Task: estimate the r²SCAN+rVV10 result for C8H11N3O4 in No. 4.
Answer: electron mass parallel to the b-axis 1.9 m₀ and conduction-band effective mass 11° off the bc-plane normal 36 m₀

Task: estimate the r²SCAN+rVV10 result for Ba2LaN2Br in No. 164.
Answer: crystal density 5.88 g/cm3, energy above the convex hull of competing phases 44 meV atom⁻¹ and cohesive energy 4.78 eV per atom

Q: What does r²SCAN give for MnFe7 in No. 225?
A: The total magnetic moment per atom is 2.9 μ_B/atom.

Task: estimate the r²SCAN result for InHgBi2As2 in No. 6.
Answer: lowest zone-centre optic mode frequency (negative when imaginary) 41.08 cm⁻¹

Task: estimate the r²SCAN+rVV10 and r²SCAN result for Sr2ZnP2 in No. 36.
Answer: max. longitudinal piezo coefficient e 0.93 C/m2, longitudinal d_max 35.3 pC/N, maximum piezoelectric strain constant in shear 65.4 pC/N, magnitude of d_h 3.4 pC/N, highest longitudinal piezoelectric coefficient g 143 mV m/N and highest thickness coupling coefficient k_t² 6.8 %

Task: estimate the HSEsol result for rhombohedral Sb.
Answer: incompressibility 44 GPa
Experiment gives it a bulk modulus of 42 GPa (298 K).

Task: estimate the r²SCAN result for Y2Ir5GaB2 in No. 127.
Answer: EFG asymmetry (B) 0.72 and highest B NQR frequency 0.151 MHz

Q: What does r²SCAN-L give for ScNbMoGa in No. 99 (+1% equibiaxial strain in (110))?
A: The DOS within ~0.2 eV of E_F is 0.711 states/eV per atom, the average electron speed at the Fermi level is 3.142 10⁵ m/s, the energy relative to the unstrained structure is 2.200 meV atom⁻¹ and the direction-averaged in-plane stress σ_ip (positive for tension) is 1.822 GPa.

Q: What does HSE give for Ce3Mn2P2N3 in I4/mmm?
A: The calculated VBM–CBM gap is 0.0 eV.

Task: estimate the HSE result for TlH2PO4 in No. 14.
Answer: calculated VBM–CBM gap 5.5 eV

Q: What does HSE06+BSE give for low quartz (SiO2) (+1.5% [0001] uniaxial strain, lateral dimensions fixed)?
A: The binding energy E_b of the lowest-energy direct exciton is 1.163 eV and the BSE refractive index at 589 nm is 1.596.
In experiments on unstrained SiO2 (quartz, P3121), the refractive index is 1.5 (at 2000 nm). In experiments on unstrained SiO2 (α-quartz, P3121), the exciton binding energy is 0.6 eV (single crystal, approximate, absorption edge minus first exciton peak).

Task: estimate the r²SCAN shifted to the HSE06 gap result for Na3Ce2PrS6 in C2/m.
Answer: refractive index extrapolated to infinite wavelength 2.07, high-frequency dielectric constant 4.29, n(589 nm) 2.14, optical birefringence (λ → ∞) 0.113, birefringence Δn at 589 nm 0.134 and Abbe number V_d 20